r²SCAN run on WCd2AgO6 [C2/m] finished: m*h,b = 6.1 m₀, hole effective mass at 11° from the normal to the ab plane = 7.9 m₀, effective hole mass along a direction 11° from the a axis = 17 m₀
r2SCAN+rVV10 run on C15H14BrNO [P-1] finished: calculated min. direct gap = 3.72 eV
r²SCAN run on Hf2MoN3 [Immm] finished: frequency of the lowest Γ-point optical mode (negative values denote imaginary frequencies) = -104.0 1/cm
PBE0 run on β-Ga2O3, titanium-zinc pair (Ti_{Ga}–Zn_{Ga}) finished: complex binding energy for (Ti_{Ga}-Zn_{Ga})^2+ formed from Ti_{Ga}^+ + Zn_{Ga}^+ (energy cost of separating the pair) = -0.12 eV, complex binding energy for (Ti_{Ga}-Zn_{Ga})^+ formed from Ti_{Ga}^+ + Zn_{Ga}^0 (energy cost of separating the pair) = 0.24 eV, complex binding energy for (Ti_{Ga}-Zn_{Ga})^0 formed from Ti_{Ga}^+ + Zn_{Ga}^- (energy cost of separating the pair) = 0.62 eV, complex binding energy for (Ti_{Ga}-Zn_{Ga})^- formed from Ti_{Ga}^0 + Zn_{Ga}^- (energy cost of separating the pair) = 0.06 eV
r²SCAN run on RuLa2C4 [Ibam] finished: ρλ product along the least favorable axis = 134 ×10⁻¹⁶ Ω m²
GGA-PBEsol run on Nb2Co2GeGa [Pmc2_1] finished: electronic DOS in a window of about ±0.4 eV centered on the Fermi energy = 0.722 states/eV per atom
r²SCAN run on Pt7InGe2 [I4/mmm] finished: ΔHf = -0.4 eV atom⁻¹
r²SCAN run on WVNb14 [P4/mmm] finished: n(Nb 4d) per atom summed over filled states = 4.3, niobium 4d band centre (filled states only, Fermi level at zero) = -1.72 eV, n(V 3d) per atom summed over filled states = 3.7, vanadium 3d band centre (filled states only, Fermi level at zero) = -1.40 eV, n(W 5d) per atom summed over filled states = 4.9, tungsten 5d band centre (filled states only, Fermi level at zero) = -1.95 eV